DFT results

Within r²SCAN, Ti6VIr5 in Cmmm, #65 is found to have a volume of the conventional unit cell (Z = 2) of 353.8 Å³ and a volume per atom of 14.74 Å³. Hf2PdAu3 in P4mm, #99 was studied in r²SCAN, where its volume of the conventional unit cell equals 107.1 Å³ and its number of atoms in the cell equals 6. Sn2Sb2O5 in C2221, #20 was studied in r²SCAN+rVV10, where its volume of the conventional unit cell (144 atoms) equals 2284 Å³ and its volume per atom equals 15.86 Å³. Tl2PbHfCl8 in P2/m, #10 was studied in r²SCAN+rVV10, where its volume of the conventional unit cell (Z = 1) equals 376.3 Å³.